DFT results

With r²SCAN+U, we obtain for NiCr3(OH)6Cl2 (R-3m) a ΔE_hull of 59 meV/atom and a mass per unit volume of 3.18 g/cm^3.

Calculations on AsFr2K (P63/mmc) with HSE06 yield a computed band gap Eg of 0.31 eV.

With r²SCAN with HSE06 band edges, we obtain for a Ti dopant on a Ta site in O26Si4Sr3Ta6 (P-62m) a 0–0 transition energy for electron capture starting from charge state 0 of 3.41 eV, a Franck-Condon shift dFC for capture of an electron by a center of charge 0 of 1.50 eV, an average phonon energy for electron capture in charge state 0 of 61 meV, a lower-bound estimate of the Huang–Rhys parameter S for electron trapping in charge state 0 of 24.6, a classical barrier height Eb for radiationless electron capture at defect charge 0 of 0.61 eV and a luminescence band maximum for radiative capture of an electron by the defect with charge 0 of 1.91 eV.

Calculations on Co3MgSc4 (P4/mmm) with r²SCAN yield a N_3d(EF) of Sc in states/(eV·Sc atom) of 0.32 and a N_3d(EF) of Co in states/(eV·Co atom) of 0.13.

Calculations on Cmcm NiB(010) on P42/mnm MgSb2O6(100) with r²SCAN+rVV10 yield a minimum interfacial distance of 1.38 Å and a potential step due to the interface dipole of -1.24 eV.

Calculations on ordered Hf0.25Zr0.25Ti0.5Mn2 (Cm) with r²SCAN yield a mass per unit volume of 7.24 g/cm^3, an atomisation energy per atom of 4.07 eV per atom and a density of states at the Fermi energy of 0.613 per eV per atom.

With r²SCAN shifted to the HSE06 gap, we obtain for Tl2SnO3 (Pnma) a refractive index in the long-wavelength limit of 2.53, a high-frequency dielectric constant of 6.42, a refractive index at a wavelength of 589 nm of 3.00, a Δn (long-wavelength limit) of 0.307, a birefringence (λ = 589 nm) of 0.926 and an absorption threshold for vertical transitions at α = 1 μm⁻¹ of 2.16 eV.

Calculations on AlS6ScZn3 (R3m) with r²SCAN+D3(BJ)-ATM yield an average electron effective mass of 0.71 m_0.

With DD-RSH-CAM, we obtain for H in an interstitial position in stibiocolumbite (NbO4Sb) an ε(+/0) − Ev of 3.43 eV, an Ec − ε(+/0) of 0.87 eV, an ε(0/-) − Ev of 3.87 eV and an Ec − ε(0/-) of 0.43 eV.

With r²SCAN, we obtain for MnP2V (Pmc21) a maximum local spin magnetic moment μ_spin within a sphere of 2.89 μ_B and an energy by which the best altermagnetic configuration is favored over the best non-altermagnetic one of -42 meV per magnetic atom.

With r²SCAN+rVV10, we obtain for As2Cs2InRb (Ibam) a density of states effective mass for electrons of 0.18 m_0, an effective conduction band density of states (300 K) of 2e+18 per cm³, an energy separation between the two lowest conduction bands of 0.69 eV, a mh of 1.4 m_0, a hole DOS effective mass of 2.2 m_0 and a NV (300 K) of 8.2e+19 per cm³.

Calculations on CsO6PuTe (Imma) with r²SCAN yield an rms vibrational amplitude of Cs in the a direction at 298 K of 0.165 Å, a √⟨u_b²⟩ of Cs at 298 K of 0.192 Å, an rms displacement of Cs along c at 298 K of 0.195 Å, an rms vibrational amplitude of Pu in the a direction at 298 K of 0.065 Å, a √⟨u_b²⟩ of Pu at 298 K of 0.061 Å and an rms displacement of Pu along c at 298 K of 0.064 Å.